tetragonal NH4AlBr4 in I41/a by r²SCAN+rVV10 → in-plane (ab) hole effective mass 4.1 mₑ, mh* (∥ c) 7.8 mₑ
monoclinic C8H12Cl2O4 in P21/c by r²SCAN+rVV10 → out-of-plane hole effective mass (⊥ ab) 15 mₑ, b-axis hole mass mh,b 42 mₑ
tetragonal RaZn2As2 in I4/mmm by DFT-r2SCAN → in-plane (ab) hole effective mass 0.90 mₑ, mh* (∥ c) 0.16 mₑ
orthorhombic C3H5KN2O5 in Pnnm by r²SCAN+rVV10 → hole effective mass along a 1.1 mₑ, b-axis hole mass mh,b 5.6 mₑ